According to DFT-LDA, Bi4SeS3Te2 (Pm) (remark: doubtful: it includes the strain energy of another functional's geometry) has a ΔE_mix vs. R-3m Bi2Se2Te and R-3m Bi2S2Te of 0.398 meV atom⁻¹.